r2SCAN run on CsRhMo2O8 (space group #12) finished: distance to the next valence band = 0.18 eV
r²SCAN+rVV10 run on Pb (111)/monolayer HfS2 contact finished: unrelaxed work of separation = 0.482 J/m², spacing = 3.12 Å, work function of the contact = 3.84 eV, change of vacuum level on adding the sheet = 1.24 eV
r2SCAN run on Cs3PuF7 (space group #8) finished: magnetic moment = 0.36 μB/atom
r2SCAN run on hexagonal potassium lanthanum tetrafluoride (space group #174) finished: energy above competing phases = 5 meV/atom
vdW-DF2 run on Cd2Zn3SSe4 (space group #160) finished: hole mass (harmonic mean over directions) = 0.300 m_e
HSE06 run on CsAlBr4 (space group Pnma) finished: calculated band gap = 5.63 eV
r²SCAN+U run on ZnFeSiO4 (space group #63) finished: electron density of states mass = 0.38 m_e, effective density of conduction states at 300 K = 5.9e+18 per cm³, distance to the next conduction band of its spin = 1.61 eV, hole mass = 10 m_e, hole density of states mass = 15 m_e, effective density of valence states at 300 K = 1.5e+21 per cm³
r2SCAN run on BaAl2C2 (space group #164) finished: volume = 15.3 Å³/atom